As measured, Na0.5Bi0.5TiO3 (alloy, rhombohedral perovskite, R3c) has a density of 6.01 g/cm³ (ceramic, X-ray density, powder XRD Rietveld). According to r²SCAN, NaBiTi2O6 (space group P4mm) has a mass per unit volume of 5.56 g/cm^3 and a decomposition energy ΔEd (compound minus competing phases) of 14 meV/atom.